Simulation summary

Calculations on LaNiPtSb2 in P4/nmm with r2SCAN yield an electron occupation of the 5d subshell per platinum atom of 9.1, a centroid of the occupied Pt 5d PDOS (E_F = 0) of -3.49 eV, an electron occupation of the 5s subshell per antimony atom of 1.6, a centroid of the occupied Sb 5s PDOS (E_F = 0) of -10.16 eV, an electron occupation of the 5p subshell per antimony atom of 3.4 and a centroid of the occupied Sb 5p PDOS (E_F = 0) of -3.95 eV.
Calculations on TbZnB5O10 in P21/c, no. 14 with r2SCAN yield an electron occupation of the 5d subshell per terbium atom of 1.1, a barycentre of the filled part of the Tb 5d band referenced to the valence band edge E_v of -2.97 eV, an electron occupation of the 3d subshell per zinc atom of 10, a barycentre of the filled part of the Zn 3d band referenced to the valence band edge E_v of -3.91 eV, an electron occupation of the 2p subshell per boron atom of 1.1 and a barycentre of the filled part of the B 2p band referenced to the valence band edge E_v of -5.26 eV.
Calculations on Mg3Ag6In2 in C2/m, no. 12 with r2SCAN yield an electron occupation of the 4d subshell per silver atom of 9.8, a centroid of the occupied Ag 4d PDOS (E_F = 0) of -5.17 eV, an electron occupation of the 5s subshell per indium atom of 1.5, a centroid of the occupied In 5s PDOS (E_F = 0) of -5.79 eV, an electron occupation of the 5p subshell per indium atom of 3.1 and a centroid of the occupied In 5p PDOS (E_F = 0) of -2.79 eV.
Calculations on LaMn2B6 in Immm, no. 71 with r2SCAN yield an electron occupation of the 5d subshell per lanthanum atom of 2.1, a centroid of the occupied La 5d PDOS (E_F = 0) of -4.08 eV, an electron occupation of the 4f subshell per lanthanum atom of 0.3, a centroid of the occupied La 4f PDOS (E_F = 0) of -2.20 eV, an electron occupation of the 3d subshell per manganese atom of 5.7 and a centroid of the occupied Mn 3d PDOS (E_F = 0) of -2.85 eV.
With r2SCAN, we obtain for TmAg2In in Fm-3m an electron occupation of the 5d subshell per thulium atom of 2.3, a centroid of the occupied Tm 5d PDOS (E_F = 0) of -2.48 eV, an electron occupation of the 4d subshell per silver atom of 9.7, a centroid of the occupied Ag 4d PDOS (E_F = 0) of -5.37 eV, an electron occupation of the 5s subshell per indium atom of 1.2 and a centroid of the occupied In 5s PDOS (E_F = 0) of -6.16 eV.
With r2SCAN+rVV10, we obtain for C5H9NO3S in P-1, no. 2 an electron occupation of the 2p subshell per carbon atom of 2.7, a barycentre of the filled part of the C 2p band referenced to the valence band edge E_v of -5.22 eV, an electron occupation of the 1s subshell per hydrogen atom of 0.6, a barycentre of the filled part of the H 1s band referenced to the valence band edge E_v of -5.38 eV, an electron occupation of the 2p subshell per oxygen atom of 4.4 and a barycentre of the filled part of the O 2p band referenced to the valence band edge E_v of -4.51 eV.
With r2SCAN, we obtain for La3Pd4Ag2 in C2/m, no. 12 an electron occupation of the 4d subshell per silver atom of 9.8 and a centroid of the occupied Ag 4d PDOS (E_F = 0) of -4.94 eV.
Calculations on Nb3Co3Ir2 in Pmmm, no. 47 with r2SCAN yield an electron occupation of the 4d subshell per niobium atom of 4.3, a centroid of the occupied Nb 4d PDOS (E_F = 0) of -3.03 eV, an electron occupation of the 3d subshell per cobalt atom of 7.8, a centroid of the occupied Co 3d PDOS (E_F = 0) of -2.19 eV, an electron occupation of the 5d subshell per iridium atom of 7.9 and a centroid of the occupied Ir 5d PDOS (E_F = 0) of -3.62 eV.
With r2SCAN, we obtain for LaCu5Ag in Pnma, no. 62 an electron occupation of the 4d subshell per silver atom of 9.8 and a centroid of the occupied Ag 4d PDOS (E_F = 0) of -5.03 eV.
With r2SCAN+rVV10, we obtain for C17H20N2O in P1, no. 1 an electron occupation of the 2p subshell per nitrogen atom of 3.7 and a barycentre of the filled part of the N 2p band referenced to the valence band edge E_v of -5.63 eV.
With r2SCAN+U, we obtain for LuPu2O4 in Fd-3m, no. 227 an electron occupation of the 5d subshell per lutetium atom of 1.3, a centroid of the occupied Lu 5d PDOS (E_F = 0) of -5.48 eV, an electron occupation of the 4f subshell per lutetium atom of 14, a centroid of the occupied Lu 4f PDOS (E_F = 0) of -5.10 eV, an electron occupation of the 6d subshell per plutonium atom of 1.2 and a centroid of the occupied Pu 6d PDOS (E_F = 0) of -5.10 eV.
Calculations on Pd6SnSbTe in I4mm, no. 107 with r2SCAN yield an electron occupation of the 5s subshell per antimony atom of 1.7, a centroid of the occupied Sb 5s PDOS (E_F = 0) of -9.64 eV, an electron occupation of the 5p subshell per antimony atom of 3.2, a centroid of the occupied Sb 5p PDOS (E_F = 0) of -3.27 eV, an electron occupation of the 5s subshell per tellurium atom of 1.8 and a centroid of the occupied Te 5s PDOS (E_F = 0) of -12.12 eV.
Calculations on Cs2Se2S in Cmc21, no. 36 with r2SCAN+rVV10 yield an electron occupation of the 5p subshell per cesium atom of 6.0, a barycentre of the filled part of the Cs 5p band referenced to the valence band edge E_v of -8.38 eV, an electron occupation of the 4p subshell per selenium atom of 4.7, a barycentre of the filled part of the Se 4p band referenced to the valence band edge E_v of -1.80 eV, an electron occupation of the 3p subshell per sulfur atom of 4.3 and a barycentre of the filled part of the S 3p band referenced to the valence band edge E_v of -3.51 eV.
Calculations on CaSc4Se5 in C2/m with r2SCAN yield an electron occupation of the 3d subshell per scandium atom of 2.0, a centroid of the occupied Sc 3d PDOS (E_F = 0) of -3.14 eV, an electron occupation of the 4p subshell per selenium atom of 4.9 and a centroid of the occupied Se 4p PDOS (E_F = 0) of -5.01 eV.
With r2SCAN, we obtain for Y3Se2S in Immm, no. 71 an electron occupation of the 4d subshell per yttrium atom of 2.2, an electron occupation of the 4p subshell per selenium atom of 4.6, a centroid of the occupied Se 4p PDOS (E_F = 0) of -5.18 eV, an electron occupation of the 3p subshell per sulfur atom of 4.6 and a centroid of the occupied S 3p PDOS (E_F = 0) of -5.69 eV.
Calculations on Nb6RuPd in Pm-3, no. 200 with r2SCAN yield an electron occupation of the 4d subshell per niobium atom of 4.2, a centroid of the occupied Nb 4d PDOS (E_F = 0) of -2.12 eV, an electron occupation of the 4d subshell per ruthenium atom of 7.2, a centroid of the occupied Ru 4d PDOS (E_F = 0) of -2.62 eV, an electron occupation of the 4d subshell per palladium atom of 9.0 and a centroid of the occupied Pd 4d PDOS (E_F = 0) of -4.03 eV.